{"formula": "trigonal HfIr2Pt", "sg": "P-3m1, no. 164", "xc": "r²SCAN", "total magnetic moment [μB per formula unit]": 0.00}
{"formula": "tetragonal Ag2FeCuP2O8", "sg": "P-4, no. 81", "xc": "r²SCAN", "remark": "another spin order may be lower", "magnetic moment per formula unit [μB]": 5.00}
{"formula": "trigonal Ti2Ru", "sg": "P-3m1, no. 164", "xc": "HSE06", "remark": "another spin order may be lower", "total spin moment per formula unit [μB]": 1.43}
{"formula": "orthorhombic Cu3O2(SeO4)", "sg": "Cmc21, no. 36", "xc": "r²SCAN", "net moment [μB/formula unit]": 1.0}
{"formula": "orthorhombic CoPd", "sg": "Pnma, no. 62", "xc": "HSEsol", "magnetic moment per formula unit [μB]": 2.52}
{"formula": "monoclinic La2BNI2", "sg": "Cm, no. 8", "xc": "r2SCAN+rVV10", "total magnetic moment [μB per formula unit]": 0.00}
{"formula": "Sc16Ge11I", "sg": "P-4", "xc": "r²SCAN", "magnetic moment per formula unit [μB]": 3.02}
{"formula": "trigonal Ag2MnTeO6", "sg": "P-31c, no. 163", "xc": "r²SCAN", "M_tot per f.u. [Bohr magnetons]": 0.00}
{"formula": "monoclinic AuAlGeSe4", "sg": "C2, no. 5", "xc": "r²SCAN", "total magnetic moment [μB/formula unit]": 0.00}
{"formula": "AgIrP2Se6", "sg": "P-31c", "xc": "r2SCAN+rVV10", "magnetic moment [μB/formula unit]": 0.00}
{"formula": "monoclinic sodium nickel orthophosphate", "sg": "Cc, no. 9", "xc": "r2SCAN+U", "total magnetic moment per formula unit [μB]": 0.00}
{"formula": "orthorhombic BaPbMnS4", "sg": "Fdd2, no. 43", "xc": "r2SCAN+rVV10", "total spin moment [μB per formula unit]": 0.00}
{"formula": "Ga3SbSe2Br2", "sg": "Imm2", "xc": "HSE06+D3", "magnetic moment [μB/formula unit]": 0.00}
{"formula": "cubic Y3Ni6Ga2", "sg": "Im-3m, no. 229", "xc": "r²SCAN", "total spin moment per formula unit [μB]": 0.00}
{"formula": "hexagonal Cr2Cu3Ge", "sg": "P63/mmc, no. 194", "xc": "r²SCAN", "remark": "not the ground state", "total magnetic moment [μB per formula unit]": 8.18}
{"formula": "Fe7Pb7F34", "sg": "C2/m", "xc": "r2SCAN+rVV10", "remark": "not the ground state", "magnetic moment [μB/formula unit]": 34.00}
{"formula": "trigonal MgRh3Te6", "sg": "P-31c, no. 163", "xc": "r²SCAN", "magnetic moment [μB/formula unit]": 0.00}
{"formula": "orthorhombic SrIrO4", "sg": "Pnma, no. 62", "xc": "r²SCAN", "net magnetic moment [μB per formula unit]": 0.00}
{"formula": "monoclinic C4H4CoN2O10V4", "sg": "P21/m, no. 11", "xc": "r2SCAN+rVV10", "total spin moment per formula unit [μB]": 5.0}
{"formula": "trigonal GdAl2Si2", "sg": "P-3m1, no. 164", "xc": "r²SCAN", "remark": "the magnetic order is undecided", "magnetic moment [μB/formula unit]": 7.22}
{"formula": "ScZr2Bi", "sg": "I-4", "xc": "r²SCAN", "remark": "the magnetic order is undecided", "total magnetic moment [μB/formula unit]": 0.4}
{"formula": "monoclinic Rb2NiPbO4", "sg": "P2/m, no. 10", "xc": "HSE06", "remark": "another spin order may be lower", "total spin moment [μB per formula unit]": 2.0}
{"formula": "Mn2HfSb", "sg": "I4/mmm", "xc": "r²SCAN", "magnetic moment [μB per formula unit]": 6.73}
{"formula": "Ni3IrPt4", "sg": "I4/mmm", "xc": "r²SCAN", "net magnetic moment [μB per formula unit]": 3.81}